Simulation summary

Within r²SCAN, Sr2MgAu4Al3 (P-4m2) is found to have a formation energy per atom of -0.68 eV per atom. the olivine-type LiScSiO₄ (100) surface (Sc termination above 2 O) was studied in r²SCAN, where its E_surf equals 2.04 J/m². Within r2SCAN+U, Mg₂FeO₃ (Cm) is found to have an energy above the hull (EAH) of 14 meV/atom and a ρ_calc of 4.39 g/cc. Within PET-OMat-S (machine-learned potential), Ni₂AgCu₄ (Imm2) is found to have a Voigt–Reuss–Hill shear modulus of 48.03 GPa, a Young's modulus E in the Hill approximation of 130.0 GPa, a ν_VRH of 0.353, a polycrystalline P-wave velocity of 4.785 km s⁻¹, a vt (polycrystal) of 2.280 km s⁻¹ and a Debye temperature derived from elastic moduli of 330.7 K.